When YLa3Ge2C (space group Immm) is calculated with r²SCAN, the field gradient Vzz (C) is 0.97 ×10²¹ V/m² and the field gradient's asymmetry (C) is 0.01. We ran r²SCAN on pyrochlore-type TcPbO3 and found that its field gradient Vzz (Pb) is -25.6 ×10²¹ V/m², its field gradient's asymmetry (Pb) is 0.00, its field gradient Vzz (Tc) is -1.26 ×10²¹ V/m², its field gradient's asymmetry (Tc) is 0.00, its quadrupole coupling size (Tc) is 3.94 MHz and its highest NQR line (Tc) is 0.656 MHz. When ZnCdKBr5 (space group C2/c) is calculated with r²SCAN+rVV10, the field gradient Vzz (K) is 1.72 ×10²¹ V/m², the field gradient's asymmetry (K) is 0.02, the quadrupole coupling size (K) is 2.51 MHz, the highest NQR line (K) is 1.26 MHz, the field gradient Vzz (Cd) is -8.12 ×10²¹ V/m² and the field gradient's asymmetry (Cd) is 0.38. We ran r²SCAN+U on Ba3MnGe2O8 (space group P-3m1) and found that its field gradient Vzz (Mn) is -1.52 ×10²¹ V/m², its field gradient's asymmetry (Mn) is 0.00, its quadrupole coupling size (Mn) is 12.2 MHz, its highest NQR line (Mn) is 3.65 MHz, its field gradient Vzz (Ge) is -6.82 ×10²¹ V/m² and its field gradient's asymmetry (Ge) is 0.01. We ran r²SCAN on Cu3Pd3Mg2 (space group Pmmm) and found that its field gradient Vzz (Mg) is 0.45 ×10²¹ V/m², its field gradient's asymmetry (Mg) is 0.60, its quadrupole coupling size (Mg) is 2.18 MHz and its highest NQR line (Mg) is 0.615 MHz. We ran r²SCAN+U on MgZn2Fe3O8 (space group R-3m) and found that its field gradient Vzz (Mg) is -0.55 ×10²¹ V/m², its field gradient's asymmetry (Mg) is 0.00, its quadrupole coupling size (Mg) is 2.64 MHz, its highest NQR line (Mg) is 0.793 MHz, its field gradient Vzz (Zn) is 0.33 ×10²¹ V/m² and its field gradient's asymmetry (Zn) is 0.00. When Ca5Ag2Sn (space group I4/mcm) is calculated with r²SCAN, the field gradient Vzz (Ag) is -4.64 ×10²¹ V/m², the field gradient's asymmetry (Ag) is 0.14, the field gradient Vzz (Sn) is 3.16 ×10²¹ V/m² and the field gradient's asymmetry (Sn) is 0.00. When CrYO4F (space group C2/m) is calculated with r²SCAN, the field gradient Vzz (F) is 3.09 ×10²¹ V/m² and the field gradient's asymmetry (F) is 0.45.